With r2SCAN, we obtain for the 189Os Mössbauer effect in Ac2CdOsO8 (P-1) an Os Mössbauer isomer shift with respect to the ¹⁸⁹Ir source of -2.48 mm/s.

Calculations on a small electron polaron in Ag3NbS4 (P-43m) with r²SCAN+rVV10 (remark: no self-trapped carrier was found) yield a self-trapping energy of 0.00 eV.